Fe (110) on top of KBr (110) was studied in r²SCAN+rVV10, where its spacing equals 2.53 Å.
CuZn (110) on top of AlN (11−20) was studied in r²SCAN+rVV10, where its spacing equals 2.11 Å.
K(110) on HfO2(001) (baddeleyite structure) was studied in r²SCAN+rVV10, where its spacing equals 2.02 Å.
Within r²SCAN+rVV10, Pd (001) on top of Sn-ended CaSnO$_3$ (010) is found to have a spacing of 1.97 Å.
Within r²SCAN+rVV10, Au (111) on top of Sr-ended SrHfO$_3$ (101) is found to have a spacing of 2.57 Å.
Ir (001) on top of Al-ended AlB$_2$ (0001) was studied in r²SCAN+rVV10, where its spacing equals 1.70 Å.
CuPd(110) on TiO2(001) (brookite structure) was studied in r²SCAN+rVV10, where its spacing equals 1.83 Å.
Ta (110) on top of Li-ended LiAlO$_2$ (101) was studied in r²SCAN+rVV10, where its spacing equals 1.95 Å.